Computed values

DFT (r2SCAN) run on VCrSe3 (space group R-3, rhombohedral) finished: energy above the hull (EAH) = 53 meV per atom, atomisation energy per atom = 4.03 eV atom⁻¹, DOS(EF) = 0.17 per eV per atom, bare electronic specific heat coefficient γ = 2.05 mJ/(mol K²), ρ = 5.60 g cm⁻³